Simulation summary

Crystal & Symmetry & Functional & Result \\
\hline
Al2AuZn3 & R-3m & DFT (r2SCAN) & ρλ figure of merit for c-axis transport 7.319 10⁻¹⁶ Ω m² \\
V2Au & C2/m & DFT (r2SCAN) & ΔH_f -0.06 eV/atom \\
barium ruthenium oxide (Ba4Ru6O19) & I23 & SCAN & highest magnetic moment on any atom 1.33 μB; magnetization 0.00 T; energy gain of the FM state over the most stable alternative spin configuration -136 meV per magnetic atom \\
CsK2(CO3)2 & C2/m & DFT (r2SCAN) & absolute value of the nuclear quadrupole coupling constant of potassium 2.56 MHz; highest K NQR frequency 1.29 MHz; C-site V_zz 3.04 ×10²¹ V/m²; C-site field-gradient asymmetry parameter 0.06 \\